Calculated properties

| Compound | Symmetry | Theory | Volume of the unit cell (Z = 8) [Å³] |
|---|---|---|---|
| gallium telluride (GaTe) | #186 | PET-MAD-S 1.6+D3(BJ) (machine-learned potential) | 483.9 |